DFT results

- thulium sesquisulfide in Immm: r²SCAN unit cell volume 248.3 Å³, number of formula units Z 2
- Y₂ScAl₂InN₆ in C2/m: GGA-PBEsol unit cell volume 277.8 Å³, number of formula units Z 2, volume per atom 11.58 Å³
- Tl₃AsSeS₃ in P6₃: r2SCAN+rVV10 unit cell volume 470.9 Å³, number of formula units Z 2
- Ge₉Sn in I4̄: GGA-PBEsol unit cell volume 480.1 Å³, number of formula units Z 2
- Rb₂LiFeF₆ in P3̄m1: SevenNet-0 (machine-learned potential) unit cell volume (Z = 1) 163.6 Å³
- TiWMn₄ in P3̄m1: SevenNet-0 (machine-learned potential) unit cell volume 150.6 Å³, number of atoms in the cell 12
- zinc-blende ZnS in F-43m: GGA-PBEsol unit cell volume (Z = 4) 153.9 Å³
- YHfAl in P4/nmm: HSE12s+SOC unit cell volume (6 atoms) 149.0 Å³
- HfNbN₂ in P6̄m2: GGA-PBE unit cell volume (4 atoms) 44.70 Å³, volume per atom 11.17 Å³
- PdBi in I4₁/a: r²SCAN unit cell volume 687.4 Å³, number of atoms in the cell 32
- Cd4OSe3 in Pmn21: GGA-PBEsol unit cell volume (16 atoms) 394.7 Å³, volume per atom 24.67 Å³
- KYbBi in P4/nmm: r2SCAN+rVV10 unit cell volume (Z = 2) 234.7 Å³
- Ti₂Ag in I4/mmm: r2SCAN+SOC unit cell volume 102.4 Å³, number of formula units Z 2
- IrSbAs in P21/c: r²SCAN unit cell volume (12 atoms) 238.9 Å³
- Si₂CN₄ in Aea2: GFN1-xTB (tight binding) unit cell volume (28 atoms) 400.9 Å³, volume per atom 14.32 Å³
- BaMg₄Ga₂Pb in P4/mmm: vdW-DF3-opt1 unit cell volume (Z = 1) 204.7 Å³, volume per atom 25.59 Å³